CdPtSbO6 [P-31c, trigonal] by r²SCAN => states at the Fermi level per eV per atom of its element (Cd 4d) 0.037, states at the Fermi level per eV per atom of its element (Pt 5d) 1.16, states at the Fermi level per eV per atom of its element (Sb 5s) 0.010, states at the Fermi level per eV per atom of its element (Sb 5p) 0.036, states at the Fermi level per eV per atom of its element (O 2p) 0.40
SrCaSi3 [Cmcm, orthorhombic] by r²SCAN => states at the Fermi level per eV per atom of its element (Sr 4d) 0.42, states at the Fermi level per eV per atom of its element (Ca 3d) 0.38, states at the Fermi level per eV per atom of its element (Si 3p) 0.23
SrNiRhGa2 [I-4m2] by r²SCAN => states at the Fermi level per eV per atom of its element (Sr 4d) 0.30, states at the Fermi level per eV per atom of its element (Ni 3d) 0.22, states at the Fermi level per eV per atom of its element (Rh 4d) 0.29, states at the Fermi level per eV per atom of its element (Ga 4s) 0.048, states at the Fermi level per eV per atom of its element (Ga 4p) 0.29
SrRh6Si3As [P-6m2] by r²SCAN => states at the Fermi level per eV per atom of its element (Sr 4d) 0.24, states at the Fermi level per eV per atom of its element (Rh 4d) 0.38, states at the Fermi level per eV per atom of its element (Si 3p) 0.16, states at the Fermi level per eV per atom of its element (As 4s) 0.073, states at the Fermi level per eV per atom of its element (As 4p) 0.14
GdMg2Ag [Fm-3m] by r²SCAN => states at the Fermi level per eV per atom of its element (Gd 5d) 1.00, states at the Fermi level per eV per atom of its element (Gd 4f) 0.021, states at the Fermi level per eV per atom of its element (Ag 4d) 0.058
Ni2HfTe3 [P21/m, monoclinic] by r2SCAN+rVV10 => states at the Fermi level per eV per atom of its element (Ni 3d) 0.98, states at the Fermi level per eV per atom of its element (Hf 5d) 0.40, states at the Fermi level per eV per atom of its element (Te 5s) 0.012, states at the Fermi level per eV per atom of its element (Te 5p) 0.44
MoCoNi6 [Amm2] by r²SCAN => states at the Fermi level per eV per atom of its element (Mo 4d) 0.65, states at the Fermi level per eV per atom of its element (Co 3d) 0.85, states at the Fermi level per eV per atom of its element (Ni 3d) 0.79
NbFePt14 [P4/mmm, tetragonal] by r²SCAN => states at the Fermi level per eV per atom of its element (Nb 4d) 0.38, states at the Fermi level per eV per atom of its element (Fe 3d) 0.38, states at the Fermi level per eV per atom of its element (Pt 5d) 0.93
Sc3Zr3MnAs2 [P-62m, hexagonal] by r²SCAN => states at the Fermi level per eV per atom of its element (Sc 3d) 1.05, states at the Fermi level per eV per atom of its element (Zr 4d) 1.03, states at the Fermi level per eV per atom of its element (Mn 3d) 0.50, states at the Fermi level per eV per atom of its element (As 4s) 0.008, states at the Fermi level per eV per atom of its element (As 4p) 0.14
Ba4Ag2N [I4/mmm] by r²SCAN => states at the Fermi level per eV per atom of its element (Ba 5d) 0.56, states at the Fermi level per eV per atom of its element (Ag 4d) 0.016, states at the Fermi level per eV per atom of its element (N 2p) 0.074
Ca3Pd4Si4 [I-43m, cubic] by r²SCAN => states at the Fermi level per eV per atom of its element (Ca 3d) 0.37, states at the Fermi level per eV per atom of its element (Pd 4d) 0.27, states at the Fermi level per eV per atom of its element (Si 3p) 0.54
Gd2Pt4ZnSi3 [P-4m2] by r²SCAN => states at the Fermi level per eV per atom of its element (Gd 5d) 0.65, states at the Fermi level per eV per atom of its element (Gd 4f) 0.038, states at the Fermi level per eV per atom of its element (Pt 5d) 0.31, states at the Fermi level per eV per atom of its element (Zn 3d) 0.014, states at the Fermi level per eV per atom of its element (Si 3p) 0.33